First-principles data

AgCuCdSiSe4 (I-4) / DFT (r2SCAN) / vibrational free energy (50 K) 27 meV/atom / vibrational free energy (100 K) 21 meV/atom / vibrational free energy (200 K) -3 meV/atom / vibrational free energy (298 K) -39 meV/atom / vibrational free energy (600 K) -191 meV/atom / vibrational free energy (1000 K) -451 meV/atom
MgCdSe2 (Cm) / r2SCAN+rVV10 / vibrational free energy (50 K) 28 meV/atom / vibrational free energy (100 K) 22 meV/atom / vibrational free energy (200 K) -1 meV/atom / vibrational free energy (298 K) -35 meV/atom / vibrational free energy (600 K) -182 meV/atom / vibrational free energy (1000 K) -437 meV/atom
omega-Zr (P6/mmm) / DFT (r2SCAN) / vibrational free energy (50 K) 24 meV/atom / vibrational free energy (100 K) 20 meV/atom / vibrational free energy (200 K) -3 meV/atom / vibrational free energy (298 K) -36 meV/atom / vibrational free energy (600 K) -184 meV/atom / vibrational free energy (1000 K) -439 meV/atom
catamarcaite (Cu6GeWS8) / DFT (r2SCAN) / vibrational free energy (50 K) 39 meV/atom / vibrational free energy (100 K) 36 meV/atom / vibrational free energy (200 K) 19 meV/atom / vibrational free energy (298 K) -7 meV/atom / vibrational free energy (600 K) -129 meV/atom / vibrational free energy (1000 K) -349 meV/atom
Tl2TiCl6 (Fm-3m) / r2SCAN+rVV10 / vibrational free energy (50 K) 24 meV/atom / vibrational free energy (100 K) 16 meV/atom / vibrational free energy (200 K) -13 meV/atom / vibrational free energy (298 K) -53 meV/atom / vibrational free energy (600 K) -218 meV/atom / vibrational free energy (1000 K) -497 meV/atom
Cs2KCuF6 (Fm-3m) / DFT (r2SCAN) / vibrational free energy (50 K) 38 meV/atom / vibrational free energy (100 K) 34 meV/atom / vibrational free energy (200 K) 15 meV/atom / vibrational free energy (298 K) -14 meV/atom / vibrational free energy (600 K) -143 meV/atom / vibrational free energy (1000 K) -372 meV/atom
AuGaCr4S8 (F-43m) / DFT (r2SCAN) / vibrational free energy (50 K) 45 meV/atom / vibrational free energy (100 K) 42 meV/atom / vibrational free energy (200 K) 30 meV/atom / vibrational free energy (298 K) 7 meV/atom / vibrational free energy (600 K) -101 meV/atom / vibrational free energy (1000 K) -304 meV/atom
SrSiTeO6 (P312) / DFT (r2SCAN) / vibrational free energy (50 K) 81 meV/atom / vibrational free energy (100 K) 80 meV/atom / vibrational free energy (200 K) 72 meV/atom / vibrational free energy (298 K) 59 meV/atom / vibrational free energy (600 K) -15 meV/atom / vibrational free energy (1000 K) -166 meV/atom
Sc2AlVO6 (R3) / r2SCAN+U / vibrational free energy (50 K) 73 meV/atom / vibrational free energy (100 K) 73 meV/atom / vibrational free energy (200 K) 67 meV/atom / vibrational free energy (298 K) 55 meV/atom / vibrational free energy (600 K) -17 meV/atom / vibrational free energy (1000 K) -168 meV/atom
Ba2WN3 (P-1) / DFT (r2SCAN) / vibrational free energy (50 K) 52 meV/atom / vibrational free energy (100 K) 48 meV/atom / vibrational free energy (200 K) 31 meV/atom / vibrational free energy (298 K) 5 meV/atom / vibrational free energy (600 K) -114 meV/atom / vibrational free energy (1000 K) -327 meV/atom
Ba4Cu2O7 (P2_1/c) / DFT (r2SCAN) / vibrational free energy (50 K) 48 meV/atom / vibrational free energy (100 K) 45 meV/atom / vibrational free energy (200 K) 31 meV/atom / vibrational free energy (298 K) 8 meV/atom / vibrational free energy (600 K) -102 meV/atom / vibrational free energy (1000 K) -306 meV/atom
Ge3AsP2 (C2/m) / r2SCAN+rVV10 / vibrational free energy (50 K) 40 meV/atom / vibrational free energy (100 K) 37 meV/atom / vibrational free energy (200 K) 22 meV/atom / vibrational free energy (298 K) -3 meV/atom / vibrational free energy (600 K) -122 meV/atom / vibrational free energy (1000 K) -338 meV/atom
NaCu2(SeO4)2(OH)2 (C2/m) / DFT (r2SCAN) / vibrational free energy (50 K) 99 meV/atom / vibrational free energy (100 K) 97 meV/atom / vibrational free energy (200 K) 87 meV/atom / vibrational free energy (298 K) 70 meV/atom / vibrational free energy (600 K) -13 meV/atom / vibrational free energy (1000 K) -175 meV/atom
Pt2NiGe (Fmmm) / DFT (r2SCAN) / vibrational free energy (50 K) 25 meV/atom / vibrational free energy (100 K) 20 meV/atom / vibrational free energy (200 K) -3 meV/atom / vibrational free energy (298 K) -37 meV/atom / vibrational free energy (600 K) -185 meV/atom / vibrational free energy (1000 K) -442 meV/atom
Ba3ZnB5O10(PO4) (Pmn2_1) / DFT (r2SCAN) / vibrational free energy (50 K) 100 meV/atom / vibrational free energy (100 K) 98 meV/atom / vibrational free energy (200 K) 90 meV/atom / vibrational free energy (298 K) 75 meV/atom / vibrational free energy (600 K) 1 meV/atom / vibrational free energy (1000 K) -147 meV/atom
CuCo4InSe8 (F-43m) / DFT (r2SCAN) / vibrational free energy (50 K) 35 meV/atom / vibrational free energy (100 K) 32 meV/atom / vibrational free energy (200 K) 15 meV/atom / vibrational free energy (298 K) -11 meV/atom / vibrational free energy (600 K) -136 meV/atom / vibrational free energy (1000 K) -360 meV/atom
Ga5O7(OH) (P6_3mc) / DFT (r2SCAN) / vibrational free energy (50 K) 89 meV/atom / vibrational free energy (100 K) 88 meV/atom / vibrational free energy (200 K) 82 meV/atom / vibrational free energy (298 K) 69 meV/atom / vibrational free energy (600 K) -4 meV/atom / vibrational free energy (1000 K) -155 meV/atom
BaSr5Te6 (C2/m) / r2SCAN+rVV10 / vibrational free energy (50 K) 16 meV/atom / vibrational free energy (100 K) 9 meV/atom / vibrational free energy (200 K) -22 meV/atom / vibrational free energy (298 K) -64 meV/atom / vibrational free energy (600 K) -239 meV/atom / vibrational free energy (1000 K) -530 meV/atom
C5H4CuN3O (Pnma) / r2SCAN+rVV10 / vibrational free energy (50 K) 179 meV/atom / vibrational free energy (100 K) 178 meV/atom / vibrational free energy (200 K) 170 meV/atom / vibrational free energy (298 K) 158 meV/atom / vibrational free energy (600 K) 99 meV/atom / vibrational free energy (1000 K) -19 meV/atom
NdSbO4 (P2_1/c) / DFT (r2SCAN) / vibrational free energy (50 K) 66 meV/atom / vibrational free energy (100 K) 65 meV/atom / vibrational free energy (200 K) 55 meV/atom / vibrational free energy (298 K) 39 meV/atom / vibrational free energy (600 K) -48 meV/atom / vibrational free energy (1000 K) -219 meV/atom
Mg2MnSc2S6 (C2/m) / DFT (r2SCAN) / vibrational free energy (50 K) 40 meV/atom / vibrational free energy (100 K) 38 meV/atom / vibrational free energy (200 K) 24 meV/atom / vibrational free energy (298 K) 1 meV/atom / vibrational free energy (600 K) -112 meV/atom / vibrational free energy (1000 K) -321 meV/atom
Na2BaMg(PO4)2 (P-3) / DFT (r2SCAN) / vibrational free energy (50 K) 79 meV/atom / vibrational free energy (100 K) 78 meV/atom / vibrational free energy (200 K) 68 meV/atom / vibrational free energy (298 K) 51 meV/atom / vibrational free energy (600 K) -34 meV/atom / vibrational free energy (1000 K) -200 meV/atom
LiHoS2 (R-3m) / DFT (r2SCAN) / vibrational free energy (50 K) 35 meV/atom / vibrational free energy (100 K) 32 meV/atom / vibrational free energy (200 K) 16 meV/atom / vibrational free energy (298 K) -11 meV/atom / vibrational free energy (600 K) -136 meV/atom / vibrational free energy (1000 K) -360 meV/atom
zircon-type ErPO4 / DFT (r2SCAN) / vibrational free energy (50 K) 90 meV/atom / vibrational free energy (100 K) 89 meV/atom / vibrational free energy (200 K) 81 meV/atom / vibrational free energy (298 K) 67 meV/atom / vibrational free energy (600 K) -6 meV/atom / vibrational free energy (1000 K) -155 meV/atom
Ti3Ni4Bi2Sb2 (I-42m) / DFT (r2SCAN) / vibrational free energy (50 K) 34 meV/atom / vibrational free energy (100 K) 31 meV/atom / vibrational free energy (200 K) 14 meV/atom / vibrational free energy (298 K) -14 meV/atom / vibrational free energy (600 K) -141 meV/atom / vibrational free energy (1000 K) -368 meV/atom
CaB5O7F3 (Cmc2_1) / DFT (r2SCAN) / vibrational free energy (50 K) 116 meV/atom / vibrational free energy (100 K) 115 meV/atom / vibrational free energy (200 K) 109 meV/atom / vibrational free energy (298 K) 99 meV/atom / vibrational free energy (600 K) 39 meV/atom / vibrational free energy (1000 K) -87 meV/atom
SbAsTeSe2 (R3m) / r2SCAN+rVV10 / vibrational free energy (50 K) 19 meV/atom / vibrational free energy (100 K) 12 meV/atom / vibrational free energy (200 K) -17 meV/atom / vibrational free energy (298 K) -57 meV/atom / vibrational free energy (600 K) -224 meV/atom / vibrational free energy (1000 K) -506 meV/atom
HfTi2N (Cmmm) / DFT (r2SCAN) / vibrational free energy (50 K) 55 meV/atom / vibrational free energy (100 K) 53 meV/atom / vibrational free energy (200 K) 42 meV/atom / vibrational free energy (298 K) 23 meV/atom / vibrational free energy (600 K) -75 meV/atom / vibrational free energy (1000 K) -262 meV/atom
KAmSe4 (P4/nbm) / r2SCAN+rVV10 / vibrational free energy (50 K) 21 meV/atom / vibrational free energy (100 K) 15 meV/atom / vibrational free energy (200 K) -12 meV/atom / vibrational free energy (298 K) -50 meV/atom / vibrational free energy (600 K) -210 meV/atom / vibrational free energy (1000 K) -483 meV/atom
Ca3Rh2Ge3O12 (Ia-3d) / DFT (r2SCAN) / vibrational free energy (50 K) 72 meV/atom / vibrational free energy (100 K) 71 meV/atom / vibrational free energy (200 K) 63 meV/atom / vibrational free energy (298 K) 49 meV/atom / vibrational free energy (600 K) -30 meV/atom / vibrational free energy (1000 K) -189 meV/atom
BaAg2SiSe2S2 (C2) / r2SCAN+rVV10 / vibrational free energy (50 K) 30 meV/atom / vibrational free energy (100 K) 24 meV/atom / vibrational free energy (200 K) -1 meV/atom / vibrational free energy (298 K) -37 meV/atom / vibrational free energy (600 K) -188 meV/atom / vibrational free energy (1000 K) -446 meV/atom
Ag2CdSnTe4 (I-42m) / r2SCAN+rVV10 / vibrational free energy (50 K) 16 meV/atom / vibrational free energy (100 K) 7 meV/atom / vibrational free energy (200 K) -26 meV/atom / vibrational free energy (298 K) -71 meV/atom / vibrational free energy (600 K) -252 meV/atom / vibrational free energy (1000 K) -553 meV/atom